DFT results

compound, symmetry, functional, remark, result
Ag7Te3Se, Cm, r2SCAN+rVV10, -, heat of formation -0.04 eV atom⁻¹
1L WSe2 in contact with Y(0001), -, r2SCAN+rVV10 with HSE06 band edges, "this method failed a lab check: a barrier's change between two contacts, against spectra", n-type Schottky barrier 0.847 eV; p-type Schottky barrier 0.903 eV
Nb3LiO8, #63, r2SCAN meta-GGA, -, "pressure coefficient of the band gap dE_g/dP 19.2 meV/GPa; calculated change in band gap per unit volumetric strain -2.01 eV; calculated direct band gap deformation potential ∂E_g,dir/∂ln V -1.04 eV; bulk modulus 104 GPa"
C16H28N6O16U2, P-1, r2SCAN+rVV10, -, average QTAIM atomic volume of N 10.9 Å³; average QTAIM atomic volume of H 5.6 Å³; average QTAIM atomic volume of U 14.4 Å³; average QTAIM atomic volume of C 7.6 Å³; average QTAIM atomic volume of O 15.3 Å³